Computed values

Crystal	Space group	System	Method	Remark	Result
NiO₆U₂	P321	at 300 K	r2SCAN+U	-	lattice thermal conductivity (k_L) 5.7 W/m-K; κ_L (isotopically pure) 5.8 W/m-K; lattice thermal conductivity of a polycrystal with 100 nm grains 3.7 W/m-K; thermal diffusivity α (lattice only) 2.2 mm²/s; volumetric specific heat at constant volume 2.56 MJ/(m³ K); anharmonic phonon linewidth as a percentage of phonon frequency (weighted by heat capacity) 1.8
Na3HgF6	R3	-	r2SCAN+D3(BJ)-ATM	-	E_f -2.28 eV/atom
Bi₂Pd₈Zn	C2/m	-	r2SCAN	-	mean Bader charge on palladium atoms -0.22 e; mean Bader charge on zinc atoms 0.54 e; mean Bader charge on bismuth atoms 0.60 e
Ag₂InMnS₄	I4̄	-	r2SCAN + SOC	-	magnetocrystalline anisotropy constant -0.10 MJ/m³; spin part of the magnetisation 0.25 T
Pt₂S₇Sn₂Te	Cm	-	PBEsol	-	cell volume per atom 22.8 Å3/atom
HgInNiRh	F4̄3m	on the lattice of MgRhNiIn	PBEsol	-	net magnetization 0.00 μB per atom
Al₃LaRh₂	P6/mmm	-	r2SCAN	-	ω_p 4.31 eV; root mean square (RMS) electron velocity on the Fermi surface 4.86 ×10⁵ m/s; ρλ 14.7 ×10⁻¹⁶ Ω m²; ħω_p,min 3.40 eV; ω_p,max 5.72 eV; resistivity × MFP along the best axis 9.76 ×10⁻¹⁶ Ω m²
Fm-3m KCl(100) on R-3m Tl2O(0001)	-	-	r2SCAN+rVV10 with HSE06 band edges	-	valence band offset ΔE_v (positive if lower in the substrate) -2.43 eV; conduction band offset ΔE_c (positive if lower in the substrate) 3.20 eV
Mg₅Mo₄O₃₀Sr₁₀W	P1̄	-	r2SCAN	-	mean Bader atomic volume of strontium 15.8 Å³; mean Bader atomic volume of magnesium 4.4 Å³; mean Bader atomic volume of tungsten 8.3 Å³; mean Bader atomic volume of molybdenum 8.2 Å³; mean Bader atomic volume of oxygen 13.2 Å³
CuGaSeS	Cc	at 300 K	r2SCAN	-	frequency ω at which the normalized cumulative κ_L of 100 nm grains reaches 50% 51 cm-1; frequency ω at which the normalized cumulative κ_L of 100 nm grains reaches 90% 102 cm-1
wurtzite-derived magnesium germanium nitride	-	terbium on the magnesium site	HSE06	4f levels left out	(+/0) charge transition level above the VBM 4.09 eV; (+/0) charge transition level below the CBM 0.05 eV
GeNi₆Sb	Pmm2	-	r2SCAN	-	real relative permittivity (n² − k²) at 633 nm -5.9; ε″(633 nm) 15